DFT results

DFT-r2SCAN predicts that Rh3CuCa2O8 [Cm] (remark: may be too low, without LO-TO splitting) has a high-frequency edge of the phonon DOS of 624 1/cm. DFT-r2SCAN predicts that GaAu3Sr2 [Fmmm] has an electric field gradient Vzz at Ga of 11.4 ×10²¹ V/m², an asymmetry parameter η of the Ga EFG tensor of 0.11, a magnitude of CQ(Ga) of 47.1 MHz and a highest nuclear quadrupole resonance frequency of gallium of 23.6 MHz. r2SCAN+U predicts that Ba4Bi3NiO12 [Im-3m] has a stiffness coefficient c11 of 229 GPa, a stiffness coefficient c12 of 68.6 GPa and a stiffness coefficient c44 of 69.8 GPa. r2SCAN + spin-orbit coupling predicts that conduction electrons in antifluorite sodium telluride has a peak relaxation-time-normalized power factor at 900 K with S at least 100 μV K⁻¹ in absolute value of 9.9 ×10¹⁰ W/(m K² s). r2SCAN with HSE06 band edges predicts that a phosphorus-on-silicon substitution (P_Si) in CuLa3SiS7 [P63] (growth conditions giving the lowest defect formation energy) has an E_form (EF at midgap) of -0.20 eV. r2SCAN+rVV10 predicts that Fm-3m KF(100) on P-3m1 MgCl2(0001) has an ideal work of separation (W_sep) of 0.171 J m⁻², a shortest film–substrate distance of 3.28 Å and an interfacial dipole shift of -0.0119 eV. r2SCAN+rVV10 gives a film of α-V3S(110) on tetragonal Ba2ZrO4(001) a shortest film–substrate distance of 1.90 Å and an interfacial dipole shift of 2.94 eV. DFT-HSE06 predicts that Pt4FeMnTi2 [Cmmm] has a heat of formation of -0.93 eV atom⁻¹. DFT-r2SCAN predicts that the (103) surface of BaPd2Bi2 [P21/m] has a vacuum work function of 3.61 eV. HSE06 + spin-orbit coupling gives holes in Na3SbS4 [I-43m] a thermoelectric power (TEP) at 900 K with doping of 1e+18 per cubic centimetre of 771 uV/K, a thermoelectric power (TEP) at 900 K with doping of 1e+19 per cubic centimetre of 572 uV/K, a thermoelectric power (TEP) at 900 K with doping of 1e+20 per cubic centimetre of 375 uV/K and a thermoelectric power (TEP) at 900 K with doping of 1e+21 per cubic centimetre of 188 uV/K. DD-r2SCANH predicts that RbO2Cl [C2/c] has a calculated electronic band gap of 7.71 eV. r2SCAN + spin-orbit coupling predicts that holes in Rh6Sn5B2 [P-62m] (remark: The undoped crystal's own electrons and holes change the coefficient by 10 μV/K or more up to 10²¹ per cm³ at 300 K, up to 10²¹ at 600 K and up to 10²¹ at 900 K, and the second set's often at heavier doping and lower temperature too. Those values hang on the overlap, and on giving electrons and holes the same relaxation time. r2SCAN can close a real gap. HSE06 gives these bands no gap) has a maximum power factor divided by relaxation time at 300 K of 1.1 ×10¹⁰ W/(m K² s), a maximum power factor divided by relaxation time at 600 K of 1.1 ×10¹⁰ W/(m K² s) and a maximum power factor divided by relaxation time at 900 K of 0.46 ×10¹⁰ W/(m K² s).